ordered HfSi<sub>0.75</sub>Ge<sub>0.25</sub> (#221) | sX-LDA (remark: doubtful: it includes the strain energy of another functional's geometry) | energy relative to the composition-weighted average of HfSi and HfGe in their Fm-3m forms 2.469 meV/atom